compound  space group  case  functional  remark  result
RbOsNbO6  Cm  -  r2SCAN  -  electron density of states mass 8.5 m_e; effective density of conduction states at 300 K 6.2e+20 per cm³; distance to the next conduction band of its spin 0.30 eV; distance to the conduction bottom of the other spin 0.07 eV; hole mass 1.8 m_e; hole density of states mass 2.2 m_e
(11-20) trigonal Co-Pd-Ni compound CoPd4Ni3 surface  P3m1, trigonal  d_slab = 3.9 Å  HSE06  doubtful: it includes the strain energy of another functional's geometry  surface energy 1.38 J/m2
monoclinic RbCoVF6 (rubidium cobalt vanadium fluoride)  C2/c, monoclinic  -  r²SCAN+U  -  electrons per atom (filled shells, F 2p) 5.7; band centre from the valence band top (filled shells, F 2p) -5.08 eV
triclinic NbMoWPt2Si6  P1, triclinic  -  r2SCAN  -  lattice constant a 3.322 Å; lattice constant b 4.728 Å; lattice constant c 11.09 Å; density 9.719 g/cm³; mean distance to the nearest neighbour 2.501 Å
monoclinic Sn3Si2GeN8  Cm, monoclinic  P = 5 GPa  LDA  -  electron effective mass 0.35 m_e
monoclinic Mn(BF4)2  C2/m, monoclinic  -  r²SCAN+U+rVV10  -  energy above hull 52 meV/atom; density 3.12 g/cm³
tetragonal Y2MgRh5Ge2 (yttrium magnesium rhodium germanide)  P4/mbm, tetragonal  -  r2SCAN  -  states at the Fermi level per eV per atom of its element (Y 4d) 0.25; states at the Fermi level per eV per atom of its element (Rh 4d) 0.26; states at the Fermi level per eV per atom of its element (Ge 4s) 0.041; states at the Fermi level per eV per atom of its element (Ge 4p) 0.17
monoclinic Ca-Ni-Zn-Al compound CaNi3ZnAl  P2/m, monoclinic  -  r2SCAN  -  shear modulus 58.1 GPa; Young's modulus 149 GPa; Poisson ratio 0.28; density 5.79 g/cm³; hydrostatic bulk modulus 111 GPa; universal anisotropy index 0.16
cubic Ti-Ni-Zn-In compound TiNiZnIn  F-43m, cubic  -  r2SCAN  -  nearest neighbours (Ni–In) 2.69 Å; nearest neighbours (Ti–Ni) 2.69 Å; nearest neighbours (Ti–Zn) 2.69 Å
kalsilite (KAlSiO4)  P6_3, hexagonal  -  r2SCAN  -  powder d 0.21 pm/V; largest d with pump and harmonic polarised alike 0.34 pm/V; Miller ratio 0.086 pm/V
tetragonal Sc2HfAlC (scandium hafnium aluminum carbide)  P4/mmm, tetragonal  -  HSE06  -  density of states within about 0.4 eV of the Fermi level 0.320 states/eV per atom; highest zone-centre vibration of the computed cell 586.9 cm⁻¹
monoclinic CuAs3O8  C2/m, monoclinic  holes  r²SCAN with spin–orbit coupling  The undoped crystal's own electrons and holes change the coefficient by 10 μV/K or more up to 10²⁰ per cm³ at 300 K, up to 10²¹ at 600 K and up to 10²¹ at 900 K, and the second set's often at heavier doping and lower temperature too. Those values, of which some even have their sign reversed, hang on the gap, and on giving electrons and holes the same relaxation time. r2SCAN usually makes a gap too narrow. HSE06 gives these bands a gap of 0.96 eV; The holes are so heavy that they may hop rather than move in bands, which the calculation assumes  Seebeck coefficient at 600 K (doping 1e+18 per cm³) -131 μV/K; Seebeck coefficient at 600 K (doping 1e+19 per cm³) -130 μV/K; Seebeck coefficient at 600 K (doping 1e+20 per cm³) -107 μV/K; Seebeck coefficient at 600 K (doping 1e+21 per cm³) 130 μV/K
Ta2V4Ge3N3  C2/c  -  r2SCAN  -  field gradient Vzz (Ta) -1.85 ×10²¹ V/m²; field gradient's asymmetry (Ta) 0.53; quadrupole coupling size (Ta) 142 MHz; highest NQR line (Ta) 29.5 MHz
orthorhombic Ca3Ag2Ge2 (calcium silver germanide)  Pbcm, orthorhombic  -  r2SCAN  -  states at the Fermi level 0.15 per eV per atom
(110) monoclinic Y2(CN2)3 surface  C2/m, monoclinic  CN2-terminated, with Y beneath, from the bulk band edges  r2SCAN  -  surface electron affinity 3.14 eV
tetragonal CaNiZnSi2 (calcium nickel zinc silicide)  I-4m2, tetragonal  (101) surface plane, terminated by half a layer of Ca, with Ni beneath and, on the other side, terminated by half a layer of Ca, with Zn beneath  r2SCAN  -  mean surface energy 1.30 J/m²; mean tensile surface stress averaged over directions 0.6 N/m